At the r2SCAN meta-GGA level, Sr2Ca3Lu4O11 [C2/m] shows a total spin moment per formula unit of 0.00 μB.

According to r²SCAN+rVV10, yttrium cadmium sulfide (Y4CdS2) [Cmcm, #63] has a net magnetic moment per formula unit of 0.00 μB.

According to GGA-PBEsol, Ca2CoTeO6 [P21/c] (remark: other calculations of this phase find no net moment) has a net magnetic moment of 3.0 μB/formula unit.

At the GGA-PBEsol level, Ti5Si2C3 MAX phase shows a magnetic moment per formula unit of 0.00 μB.

According to HSE06+D3, cadmium zinc telluride (CdZnTe2) [P-4m2, #115] has a magnetic moment of 0.00 μB per formula unit.

At the r2SCAN meta-GGA level, osmium aluminum silicide (Os2Al2Si) [P4/nmm, #129] shows a total spin moment per formula unit of 0.00 μB.

According to r2SCAN meta-GGA, Ga-1212 (Sr2YCu2GaO7) has a net magnetic moment of 0.00 μB per formula unit.

At the GGA-PBEsol level, scandium titanium arsenide (ScTi2As) [Cmcm, #63] shows a net magnetic moment of 0.30 μB per formula unit.

According to r2SCAN meta-GGA, LiYS2 [R-3m] has a total spin moment per formula unit of 0.00 μB.

According to GGA-PBEsol, GdAg2Si2 [I4/mmm] has a net moment per formula unit of 0.00 μB.

At the r2SCAN meta-GGA level, thulium copper oxide (TmCuO2) [R-3m, #166] (remark: 4f moments left out) shows a net magnetic moment of 0.00 μB/formula unit.

According to r²SCAN+rVV10, Mg9Cr2Sb2Se7 [I4/mmm] has a magnetic moment of 0.00 μB per formula unit.